Calculated properties

r2SCAN gives a neutral molybdenum vacancy in MgMo<sub>2</sub>O<sub>7</sub> (P2<sub>1</sub>/c) (4e site (0.29, 0.13, 0.13), under Mo-rich conditions) an E<sub>f</sub> of 11.12 eV.